Simulation summary

Formula & Symmetry & Method & Unit cell volume [Å³] & Number of formula units Z & Volume per atom [Å³] \\
\hline
CaPtIn5 & P4/mmm & PBEsol & 162.2 & 1 & 23.17 \\